Calculated properties

We ran r²SCAN+rVV10 on Rb3CePa2Te6 (C2/m, No. 12) and found that its ⟨V_Bader⟩(Rb) is 29.7 Å3, its ⟨V_Bader⟩(Ce) is 23.6 Å3, its ⟨V_Bader⟩(Pa) is 24.9 Å3 and its ⟨V_Bader⟩(Te) is 49.7 Å3.
When Sc2V4Ga3C3 (C2/c) is calculated with r2SCAN, the ⟨V_Bader⟩(Sc) is 10.6 Å3, the ⟨V_Bader⟩(V) is 9.7 Å3, the ⟨V_Bader⟩(Ga) is 19.8 Å3 and the ⟨V_Bader⟩(C) is 12.1 Å3.
We ran r²SCAN+rVV10 on BaSrMgTe3 (Pnma, No. 62) and found that its ⟨V_Bader⟩(Ba) is 28.9 Å3, its ⟨V_Bader⟩(Sr) is 21.3 Å3, its ⟨V_Bader⟩(Mg) is 7.2 Å3 and its ⟨V_Bader⟩(Te) is 51.5 Å3.
We ran r2SCAN on AlSnSbO6 (P-31c, No. 163) and found that its ⟨V_Bader⟩(Al) is 3.1 Å3, its ⟨V_Bader⟩(Sn) is 10.0 Å3, its ⟨V_Bader⟩(Sb) is 8.7 Å3 and its ⟨V_Bader⟩(O) is 12.3 Å3.
We ran r2SCAN on Sr2PtSbO6 (C2/m, No. 12) and found that its ⟨V_Bader⟩(Sr) is 16.4 Å3, its ⟨V_Bader⟩(Pt) is 18.3 Å3, its ⟨V_Bader⟩(Sb) is 9.3 Å3 and its ⟨V_Bader⟩(O) is 13.4 Å3.
We ran r2SCAN on Ti2Pd2InBi (I-42d, No. 122) and found that its ⟨V_Bader⟩(Ti) is 12.2 Å3, its ⟨V_Bader⟩(Pd) is 23.5 Å3, its ⟨V_Bader⟩(In) is 22.4 Å3 and its ⟨V_Bader⟩(Bi) is 27.8 Å3.
When Sc4Rh2Cu3 (C2/m) is calculated with r2SCAN, the ⟨V_Bader⟩(Sc) is 10.9 Å3, the ⟨V_Bader⟩(Rh) is 24.8 Å3 and the ⟨V_Bader⟩(Cu) is 17.7 Å3.
We ran r2SCAN on SmOsSi3 (I4mm, No. 107) and found that its ⟨V_Bader⟩(Sm) is 17.6 Å3, its ⟨V_Bader⟩(Os) is 25.2 Å3 and its ⟨V_Bader⟩(Si) is 15.0 Å3.